Computed values

PBEsol+DMFT at 600 K with a fixed double counting gives Fe$_6$Zn (R$\bar{3}$m) (double counting: fixed, bands: pbesol, kelvin: 600) a magnetic-ion character at the poorer band edge in DMFT, set to 0 if gapless or if a wide band determines the gap of 0.00 % and an average long-lived magnetic moment of the Fe atoms from DMFT of 1.80 μ_B. DFT-r2SCAN predicts that Ag$_2$CuO$_4$Pt (P2/m) has an elastic stiffness constant C$_{44}$ of 8.5 GPa, an elastic stiffness constant C$_{55}$ of 39.1 GPa, an elastic stiffness constant C$_{66}$ of 43.2 GPa, an elastic stiffness constant C$_{15}$ of 35.8 GPa, an elastic stiffness constant C$_{25}$ of 12.0 GPa and an elastic stiffness constant C$_{35}$ of 0.0 GPa. r2SCAN+SOC predicts that electrons in Be$_2$CuGaS$_4$ (I$\bar{4}$2m) has a (S²σ/τ)_max at T = 300 K subject to abs(S) ≥ 100 μV/K of 5.7 ×10¹⁰ W/(m K² s) and a (S²σ/τ)_max at T = 600 K subject to abs(S) ≥ 100 μV/K of 34 ×10¹⁰ W/(m K² s). r2SCAN with HSE06 band edges predicts that W on Nb's site in tetragonal YNbO4 (I41/a) has a N$_{unpaired}$ (q = +1) of 0.00 and a N$_{unpaired}$ (q = 0) of 1.